Computed values

Q: What does r2SCAN+rVV10 give for BaSr2Pt in Cmcm?
A: The energy above the convex hull is 35 meV/atom, the energy of cohesion is 3.56 eV/atom, the Fermi-level density of states is 0.52 per eV per atom, the band value of the electronic specific heat coefficient is 4.92 mJ/(mol K²), the ρ_calc is 5.34 g/cm³ and the SOC-corrected formation energy is -0.472 eV/atom.